DFT results

## BaInAl (I4/mmm)
r²SCAN+SOC results
electronic density of states near the Fermi level (within about 0.2 eV): 0.514 states/eV per atom

## Ca3Si2O7 (Ima2), (100) surface, ending in half a plane of Ca over O, from the bulk band edges
HSE06 results
surface ionization potential (IP): 7.42 eV

## tetragonal intermetallic Ti3VNi12 (P4/mmm, no. 123)
r²SCAN results
magnetic moment on the vanadium atom: 1.13 μ_B

## orthorhombic intermetallic ZrNiRhIr (Pmmm, no. 47)
r²SCAN results
magnetic moment on the zirconium atom: -0.05 μ_B
magnetic moment on the nickel atom: 0.39 μ_B
magnetic moment on the rhodium atom: 0.20 μ_B
magnetic moment on the iridium atom: 0.13 μ_B

## tetragonal thallium copper sulfide TlCuS (P4/nmm, no. 129), temperature: 900, bands: hse06, carriers: electrons, doping: 19
AMSET without the carriers' screening of phonons (r²SCAN's bands fitted to HSE06's, with spin-orbit coupling) results
inverse electron lifetime due to polar phonons in the impurity-free crystal at 900 K: 233.0 per ps
Seebeck coefficient calculated with AMSET at 900 K and an electron concentration of 10¹⁹ cm⁻³: -391 μV K⁻¹

## M-YTaO4 (C2/c)
HSE06+BSE results
E_B of the lowest-lying direct exciton: 0.867 eV
lowest bright exciton energy: 5.321 eV
refractive index n at 589 nm with electron-hole interaction: 2.159

## tetragonal intermetallic NiPt2Cu (P4/mmm, no. 123)
r²SCAN results
shear elastic modulus: 79.9 GPa
modulus of elasticity in tension: 214 GPa
Poisson's ratio: 0.34
calculated density: 16 g/cm³
bulk modulus: 223 GPa
universal elastic anisotropy index: 0.90

## MgHgSe2 (Pmn21)
r²SCAN+rVV10 results
remark: without LO-TO splitting
top zone-centre optical mode: 299 1/cm

## (110)-oriented cubic intermetallic V4MnCo3 surface (Im-3m, no. 229)
r²SCAN results
surface energy σ: 2.70 J/m²

## Pd2InBi3 (Amm2)
SOGGA results
electronic density of states near the Fermi level (within about 0.2 eV): 0.512 states/eV per atom

## NaLiSiAs2 (C2/m)
r²SCAN results
electron band mass: 0.19 m₀

## baddeleyite-type HfO2, Ca_Hf-Ca_Hf pair
PBE0 results
remark: the host may rearrange around Ca_Hf–Ca_Hf(-1); the host may rearrange around Ca_Hf(0)
association energy (positive means attraction) for Ca_Hf (q = -1) + Ca_Hf (q = 0) -> (Ca_Hf–Ca_Hf) (q = -1): 1.13 eV

## monoclinic intermetallic V5W7 (C2/m, no. 12)
r²SCAN results
bare intraband plasma frequency ħω_p: 6.55 eV
smallest principal Drude plasma energy ħω_p: 6.23 eV
first (lowest) plasmon energy: 15.90 eV
localized surface plasmon resonance quality factor −ε_1/ε_2 at 633 nm: 0.03
total solar absorptance of an opaque surface: 36 %
visible light transmittance of a 10 nm film: 19 %

## (001)-oriented monoclinic Cu2CdGeTe3Se surface (Cm, no. 8)
r²SCAN+rVV10 results
remark: may be polar
surface energy σ: 0.90 J/m²

## rhombohedral rubidium potassium copper antimonide RbK4CuSb2 (R-3m, no. 166)
PBEsol+D3 results
electron band mass: 0.18 m₀

## orthorhombic intermetallic NbCrFe (Imma, no. 74)
r²SCAN results
44 component of the elastic stiffness tensor in Voigt notation: 95.6 GPa
55 component of the elastic stiffness tensor in Voigt notation: 80.7 GPa
66 component of the elastic stiffness tensor in Voigt notation: 64.8 GPa

## cubic intermetallic MgNi (Pm-3m, no. 221)
r²SCAN results
total magnetic moment per atom: 0.10 μ_B/atom

## rhombohedral intermetallic Mg2Au4AlSn (R-3m, no. 166)
r²SCAN results
DOS at E_F: 0.27 per eV per atom

## monoclinic tin fluoride SnF4 (C2/c, no. 15)
r²SCAN+D3(BJ) results
⟨d⟩ from the Sn site to its 4 NNs: 2.015 angstrom

## SrCuScSe3 (Cmcm)
r²SCAN results
rms displacement u_rms of Sc along [100] at T = 298 K: 0.091 angstrom
rms vibrational amplitude of Sc in the b direction at 298 K: 0.100 angstrom
r.m.s. amplitude of thermal vibration of Sc along the c-axis at T = 298 K: 0.096 angstrom
rms displacement u_rms of Se along [100] at T = 298 K: 0.089 angstrom
rms vibrational amplitude of Se in the b direction at 298 K: 0.094 angstrom
r.m.s. amplitude of thermal vibration of Se along the c-axis at T = 298 K: 0.095 angstrom

## monoclinic zirconium selenide Zr2Se3 (C2/m, no. 12)
r²SCAN results
shortest Zr–Se bond length: 2.66 angstrom

## orthorhombic intermetallic CaAuIn2 (Cmcm, no. 63)
r²SCAN results
resistivity temperature coefficient α at 300 K: 0.35 % per K
77 K resistivity: 3.1 μΩ-cm
lowest 8 nm nanowire resistivity among the three axes at 300 K: 34 μΩ-cm
current-weighted average electron MFP ⟨ℓ⟩ at 300 K: 15 nm
Drude scattering time τ at 300 K: 15 fs
Wiedemann–Franz electronic thermal conductivity at 300 K: 48 W/m·K

## orthorhombic intermetallic La5CoAl2 (Pbam, no. 55)
r²SCAN results
11 component of the elastic stiffness tensor in Voigt notation: 40.4 GPa
12 component of the elastic stiffness tensor in Voigt notation: 38.6 GPa
13 component of the elastic stiffness tensor in Voigt notation: 29.2 GPa
22 component of the elastic stiffness tensor in Voigt notation: 57.2 GPa
23 component of the elastic stiffness tensor in Voigt notation: 35.2 GPa
33 component of the elastic stiffness tensor in Voigt notation: 68.6 GPa

## PS2 (C2/m)
PBEsol+D3 results
calculated minimum vertical band gap: 1.519 eV